r²SCAN run on Tb3Dy2S6 (C2/m) finished: cell volume = 502.5 Å³, number of atoms in the cell = 22, volume per atom = 22.84 Å³
r²SCAN run on PrGa4 (Imma) finished: unit cell volume = 400.2 Å³, number of atoms in the cell = 20, volume per atom = 20.01 Å³